When tetragonal FeCo5Ga4 (space group P4/mmm) is calculated with HSE06, the magnetic moment is 0.80 μB per atom.

When orthorhombic TiMn2Ir3 (space group Cmmm) is calculated with r2SCAN, the bare plasma frequency ω_pl is 2.59 eV, the Fermi-surface rms average of v_F is 3.25 ×10⁵ m/s, the ρ_0λ product is 27.2 ×10⁻¹⁶ Ω m², the lowest Drude plasma frequency is 2.46 eV, the ω_p,max is 2.83 eV and the ρλ along the most favorable axis is 23.8 ×10⁻¹⁶ Ω m².

We ran r²SCAN+rVV10 on Tl3PmDy2S6 (space group C2/m) (remark: 4f levels left out) and found that its energy above the convex hull is 2 meV atom⁻¹, its ρ is 6.75 g/cm^3 and its heat of formation with spin-orbit effects included is -1.687 eV atom⁻¹.

When triclinic Bi2ZnF12 (space group P-1) is calculated with r²SCAN+rVV10, the layer thickness between outermost atomic planes is 7.66 Å, the bulk interlayer spacing is 8.19 Å and the nearest atom-pair distance across the interlayer gap is 2.75 Å.

We ran SevenNet-l3i5 (machine-learned potential) on monoclinic NiV2Ge2 (space group C2/m) (remark: without LO-TO splitting) and found that its maximum zone-center phonon frequency (no LO-TO splitting) is 323 cm^-1.

When Sr2IrInC (space group P4/mmm) is calculated with r2SCAN, the N(E_F) including spin-orbit coupling is 0.40 per eV per atom.

We ran r2SCAN on La2AgInS5 (space group Cmc21) and found that its G-modulus is 26.9 GPa, its Young's modulus is 71.1 GPa, its Poisson's ratio ν is 0.32, its ρ is 5.37 g/cm^3, its bulk modulus under hydrostatic loading is 64.6 GPa and its universal anisotropy index A^U is 0.18.

When triclinic NiPdF5 (space group P-1) is calculated with r²SCAN+U shifted to the HSE06 gap, the calculated excess of the optical onset over the energy gap is 0.25 eV, the direct absorption edge (α = 10 μm⁻¹) is 2.89 eV, the optical absorption coefficient for vertical transitions at a wavelength of 589 nm is 0.00 per μm and the maximum theoretical PV efficiency for a 0.5-micrometer-thick absorber (direct absorption only) is 5.3 %.